Formula & Space group & System & Theory & Remark & Result \\
\hline
NaPbB$_5$O$_9$ & P2$_1$/c, no. 14 & point defect Va$_\text{Pb}$ & r2SCAN with HSE06 band edges & - & zero phonon line (electron capture at charge -1) 3.09 eV; relaxation energy (electron capture at charge -1) 1.55 eV; mean phonon energy (electron capture at charge -1) 107 meV; classical barrier to nonradiative capture (electron capture at charge -1) 0.38 eV; emission peak if radiative (electron capture at charge -1) 1.54 eV; emission width at 300 K (electron capture at charge -1) 0.97 eV \\
BaCu$_2$Si & Cmcm, no. 63 & - & r²SCAN & - & wavelength (dip in reflectance) 420 nm; reflectance (dip in reflectance) 37 % \\
Pd(O$_2$)F$_2$ & P$\bar{1}$, no. 2 & - & r2SCAN and r2SCAN+rVV10 & - & highest polar longitudinal frequency 1171 cm-1 \\
ZrTi$_2$In$_4$ & I4/mmm, no. 139 & - & r²SCAN & - & quadrupole coupling size (Ti) 18.0 MHz; highest NQR line (Ti) 3.86 MHz; field gradient Vzz (In) -10.5 ×10²¹ V/m²; field gradient's asymmetry (In) 0.38; quadrupole coupling size (In) 195 MHz; highest NQR line (In) 32.1 MHz \\
InGaAs (In content 87.5%)/InAlSb (In content 12.5%) interface, coherently strained to (001)-oriented GaSb & - & - & HSE06 + SOC & - & electron barrier from the first layer into the second 1.386 eV; hole barrier from the first layer into the second -0.252 eV; theoretical first layer's gap 0.218 eV; theoretical second layer's gap 1.352 eV \\
Zn$_2$P & Fm$\bar{3}$m, no. 225 & - & r²SCAN & - & theoretical band gap 0.00 eV \\
LuNbO$_4$ & P2/c, no. 13 & point defect N$_\text{O}$, at (x, y, z) = (0.26, 0.44, 0.98), Wyckoff 4g & HSE & further charges may be stable & transition level above valence band (+3/+2) 1.75 eV; transition level below conduction band (+3/+2) 3.22 eV; transition level above valence band (+2/-1) 1.95 eV; transition level below conduction band (+2/-1) 3.02 eV \\
Hf$_3$ZnAl$_3$ & C2/m, no. 12 & - & r²SCAN & - & interband ε2 (0.5 eV) 37; interband ε2 (0.75 eV) 28; interband ε2 (1 eV) 24; interband ε2 (1.25 eV) 20; interband ε2 (1.5 eV) 19; interband ε2 (2 eV) 18 \\
LiSnCl$_3$ & R3c, no. 161 & - & r2SCAN+rVV10 & - & electron effective mass 1.00 electron masses \\
Tl$_3$NbS$_4$ & I$\bar{4}$3m, no. 217 & - & r2SCAN shifted to the HSE06 gap + SOC & - & refractive index at long wavelengths 2.68; electronic permittivity 7.20; refractive index at 589 nm 2.94; Abbe number 7.6; onset of direct absorption at 1 per μm 2.99 eV; theoretical onset above band gap 0.28 eV \\
YCu2GaSi & I4mm & - & r²SCAN & - & unscreened plasma energy of free electrons 6.03 eV; least unscreened plasma energy over polarisations 5.46 eV; lowest plasmon 14.90 eV; plasmonic quality −ε1/ε2 at 633 nm 0.01; sunlight absorbed by an opaque piece 41 %; daylight through a 10 nm film 34 % \\
CoSn$_3$Te & P2$_1$, no. 4 & - & r2SCAN+rVV10 & - & resistivity times mean free path along worst axis 96.3 ×10⁻¹⁶ Ω m²; spin polarisation of current 8 % \\
a-Zr$_{0.36}$Hf$_{0.26}$Nb$_{0.23}$Sr$_{0.15}$O$_{1.96}$ & - & - & r2SCAN+rVV10 & a learned potential made the glass & density 6.09 g/cm³ \\
Ag$_2$InGaO$_4$(10$\bar{1}$0) surface & P$\bar{3}$m1, no. 164 & top layer AgO$_2$, then InGa, from the bulk band edges & HSE & - & surface electron affinity 4.67 eV \\
NaAg$_2$PuBr$_6$ & R$\bar{3}$, no. 148 & - & r2SCAN+rVV10 & - & formation energy -1.28 eV per atom \\
Ti$_2$VSb & P4$_2$/mmc, no. 131 & - & r²SCAN & - & electrons per atom (filled shells, Ti 3d) 3.1; band centre from the Fermi level (filled shells, Ti 3d) -1.42 eV; electrons per atom (filled shells, V 3d) 4.0; band centre from the Fermi level (filled shells, V 3d) -1.51 eV; electrons per atom (filled shells, Sb 5s) 1.5; band centre from the Fermi level (filled shells, Sb 5s) -10.77 eV \\
NaLaTi$_2$O$_6$ & P4/mmm, no. 123 & uniaxial strain ε = +0.8% along [110] & MACE-MPA-0 (machine-learned potential) & - & volume 12.0 Å³ per atom \\
w-BN & P6$_3$mc, no. 186 & point defect C$_\text{N}$ & r2SCAN with HSE06 band edges & - & transition level above valence band (0/-1) 1.18 eV; transition level below conduction band (0/-1) 5.36 eV \\
SrCu$_2$O$_2$ & I4$_1$/amd, no. 141 & point defect Li$_\text{Sr}$, at the chemical potential limit most favorable to the defect & r2SCAN with HSE06 band edges & further charges may be stable & formation energy with Fermi level at valence band top (charge -1) 1.78 eV \\
NbCu$_2$ & Immm, no. 71 & with the lattice vectors of NbPd$_2$ & PET-MAD-S 1.6 (machine-learned potential) & - & lowest optical phonon at the zone centre (negative if imaginary) 121.0 cm⁻¹ \\
LaCoAl & Pbcm & Rh substituting for Co, 1 in 8 & HSE & doubtful: it relaxed to a cell whose proportions differ from the given one's by over 8% & density of states within about 0.4 eV of the Fermi level 0.368 states/eV per atom \\
Cs$_4$CuAlTe$_4$ & I222, no. 23 & - & a learned potential, on a structure that the potential relaxed and DFT didn't & - & volume by a learned potential, on a structure that it relaxed and DFT didn't 40.65 Å³ per atom; formation energy by a learned potential, on a structure that it relaxed and DFT didn't -1.031 eV per atom; energy above rivals by a learned potential, on a structure that it relaxed and DFT didn't 10 meV per atom \\
Sc$_2$Au$_2$In & P4/mbm, no. 127 & - & r²SCAN & metallic, and in good metals electrons carry most of the heat & bulk over shear modulus 2.25; longitudinal sound speed 4.12 km/s; transverse sound speed 2.18 km/s; mean sound speed 2.43 km/s; Debye temperature 266 K; minimum lattice thermal conductivity 0.63 W/(m K) \\
Rb4BiAlI10O30 & C2, No. 5 & - & r2SCANh & - & theoretical band gap 4.41 eV \\